Computed values

| Formula | Symmetry | Case | experiment | Theory | Remark | Result |
|---|---|---|---|---|---|---|
| WCo$_6$Ge | Fm$\bar{3}$m, cubic | double counting: fixed, bands: r2scan, kelvin: 600 | - | r2SCAN+DMFT at 600 K with a fixed double counting | - | magnetic ions' share of the states at the poorer edge of the gap by DMFT, taken as 0 if there is no gap or a wide band sets it 0.00 % |
| NaAcPb2Se4 | I4/mmm | - | - | r2SCAN | - | formation energy -1.36 eV per atom |
| TbPt4In | F-43m | - | - | r2SCAN | - | interband ε2 (0.5 eV) 82; interband ε2 (0.75 eV) 37; interband ε2 (1 eV) 29; interband ε2 (1.25 eV) 27; interband ε2 (1.5 eV) 29; interband ε2 (2 eV) 27 |
| AuAlS$_2$ | R$\bar{3}$m, rhombohedral | - | - | r2SCAN shifted to the HSE06 gap | - | calculated onset above band gap 0.57 eV; onset of direct absorption at 10 per μm 3.28 eV; direct absorption at 589 nm 0.00 per μm; efficiency of an ideal solar cell 0.5 μm thick by direct absorption 3.2 % |
| C$_{12}$H$_{10}$BiBr$_3$N$_2$ | P$\bar{1}$, triclinic | - | - | r2SCAN+rVV10 | - | bulk modulus 18 GPa |
| AlHS | Pnnm, orthorhombic | - | - | r2SCAN+D4 | - | formation energy -0.69 eV per atom |
| ScPt2Ge | Cmcm | - | - | r2SCAN | - | nearest neighbours (Pt–Ge) 2.50 Å; nearest neighbours (Sc–Ge) 2.87 Å |
| CoCr$_2$Se$_4$ | C2/m, monoclinic | - | - | r2SCAN | - | nearest neighbours (Cr–Se) 2.50 Å; nearest neighbours (Co–Se) 2.52 Å |
| SnH2F2 | P21 | - | - | r2SCAN + spin-orbit coupling | - | valence spin splitting 9 meV; conduction spin splitting 14 meV; conduction spin splitting coefficient α 0.24 eV Å |
| Cu$_3$Si$_2$ | R$\bar{3}$m, rhombohedral | - | - | PET-OMAD-S (machine-learned potential) | - | lowest optical phonon at the zone centre (negative if imaginary) 89.36 cm⁻¹ |
| BaAu$_6$Si$_2$ | P4/mmm, tetragonal | - | - | r2SCAN | - | plasma frequency 4.84 eV; rms Fermi velocity 8.41 ×10⁵ m/s; resistivity times mean free path 18.3 ×10⁻¹⁶ Ω m²; lowest plasma frequency 4.04 eV; highest plasma frequency 5.19 eV; resistivity times mean free path along best axis 16.1 ×10⁻¹⁶ Ω m² |
| Pm2Hf2O7 | Fd-3m | - | - | r2SCAN | - | distance to the next valence band 0.00 eV |
| Cu$_2$GaAlSe$_2$S$_2$ | C2, monoclinic | (001) slab, CuGaSe$_2$-terminated, with CuAlS$_2$ beneath, from the bulk band edges | - | HSE06 | - | surface ionization energy 5.95 eV |
| normal spinel Mg$_2$TiO$_4$ | Fd$\bar{3}$m, cubic | Ti$_\text{i}$ center, defect formation energy minimized over growth conditions | - | r2SCAN with HSE06 band edges | - | formation energy with Fermi level at valence band top (charge +4) -11.43 eV; formation energy with Fermi level at valence band top (charge +3) -8.68 eV; formation energy with Fermi level at valence band top (charge +2) -5.62 eV; formation energy with Fermi level at valence band top (charge -1) 9.09 eV |
| Cs2PbGeCl6 | Fm-3m | - | - | r2SCAN + spin-orbit coupling | - | valence spin splitting 0.00 meV; valence spin splitting coefficient α 0.00 eV Å; conduction split off energy 1.05 eV; conduction spin splitting 0.00 meV; conduction spin splitting coefficient α 0.00 eV Å |
| CsHO8P2Zn2 | Cmce | - | - | r2SCAN | - | elastic constant (C11) 63.2 GPa; elastic constant (C12) 33.0 GPa; elastic constant (C13) 23.5 GPa; elastic constant (C22) 90.3 GPa; elastic constant (C23) 30.8 GPa; elastic constant (C33) 65.9 GPa |
| HfMnAs | Pnma | - | - | r2SCAN | - | nearest neighbours (Mn–As) 2.49 Å; nearest neighbours (Hf–As) 2.72 Å |
| TiO$_2$ | Pnma, orthorhombic | - | TiO2 (anatase, I41/amd): smallest direct gap = 3.5 eV | r2SCAN | - | calculated least direct gap 3.76 eV |
| CaPb$_2$S$_3$ | Immm, orthorhombic | - | - | r2SCAN+rVV10 | - | energy above hull 15 meV/atom; cohesive energy 4.20 eV/atom; density 6.04 g/cm³; formation energy with spin-orbit coupling -1.178 eV/atom |
| Y$_3$BBi | Pm$\bar{3}$m, cubic | - | - | r2SCAN+rVV10 | - | states at the Fermi level per eV per atom of its element (Y 4d) 0.73; states at the Fermi level per eV per atom of its element (B 2p) 0.15; states at the Fermi level per eV per atom of its element (Bi 6s) 0.054; states at the Fermi level per eV per atom of its element (Bi 6p) 0.032 |
| ML ZrS$_2$ in contact with TaSe$_2$ | - | - | - | r2SCAN+rVV10 | - | unrelaxed work of separation 0.258 J/m²; spacing 3.32 Å; work function of the contact 5.57 eV; change of vacuum level on adding the sheet 0.0384 eV |
| 1T-TiS$_2$ | - | at 300 kelvin | - | r2SCAN+rVV10 | - | isochoric heat capacity 1.91 MJ/(m³ K) |
| Sc$_5$CuAg$_4$ | P4/mmm, tetragonal | - | - | r2SCAN | - | calculated band gap 0.00 eV |
| Ag$_2$NiGeO$_4$ | P2/m, monoclinic | - | - | r2SCAN+U | - | volume 11.9 Å³ per atom |
| ZnBeS$_2$ | Pmn2$_1$, orthorhombic | mobile electrons | - | HSE06 + spin-orbit coupling | - | highest power factor over relaxation time (300 K) 6.5 ×10¹⁰ W/(m K² s); highest power factor over relaxation time (600 K) 21 ×10¹⁰ W/(m K² s); highest power factor over relaxation time (900 K) 41 ×10¹⁰ W/(m K² s) |
| BaY$_2$O$_4$ | Pnma, orthorhombic | holes in the valence band | - | r2SCAN + spin-orbit coupling | - | Seebeck coefficient at 600 K (doping 1e+18 per cm³) 772 μV/K; Seebeck coefficient at 600 K (doping 1e+19 per cm³) 574 μV/K; Seebeck coefficient at 600 K (doping 1e+20 per cm³) 376 μV/K; Seebeck coefficient at 600 K (doping 1e+21 per cm³) 188 μV/K |
| Sr$_2$InTaO$_6$ | C2/m, monoclinic | V$_\text{In}$ center, defect formation energy minimized over growth conditions | - | r2SCAN with HSE06 band edges | further charges may be stable | formation energy with Fermi level at valence band top (charge +1) 3.21 eV; formation energy with Fermi level at valence band top (charge 0) 4.88 eV; formation energy with Fermi level at valence band top (charge -1) 6.81 eV; formation energy with Fermi level at valence band top (charge -3) 9.27 eV |
| BaNiAs | Pnma | - | - | r2SCAN+rVV10 | - | mean Bader charge (Ba) 1.25 e; mean Bader charge (Ni) -0.16 e; mean Bader charge (As) -1.09 e |
| InGaZnO$_4$ | P2/m, monoclinic | N$_\text{O}$–V$_\text{Ga}$ pair, ordered alloy structure | - | PBE0 | the host may rearrange around N_O–v_Ga(+2); the host may rearrange around N_O(+2); the host may rearrange around v_Ga(0); v_Ga can rearrange into a lower defect | binding energy (positive if they attract) (N_O(+2) + v_Ga(0) → N_O–v_Ga(+2)) 6.02 eV |
| orthorhombic Bi$_2$Se$_3$ | Pnma, orthorhombic | shear strain of +1.5% between the [010] and [001] directions | - | PET-MAD-S 1.6 (machine-learned potential) | - | energy relative to the unstrained cell 0.389 meV/atom; shear stress 0.268 GPa |
| Sr$_2$Ag$_2$RuO$_6$ | C2/m, monoclinic | - | - | r2SCAN | - | states at the Fermi level per eV per atom of its element (Ag 4d) 0.15; states at the Fermi level per eV per atom of its element (Sr 4d) 0.082; states at the Fermi level per eV per atom of its element (Ru 4d) 1.83; states at the Fermi level per eV per atom of its element (O 2p) 0.42 |
| Cd$_5$Be$_3$S$_7$Te | Cm, monoclinic | under uniaxial strain of -1% in the [010] direction | - | TASK | - | calculated band gap 2.70 eV |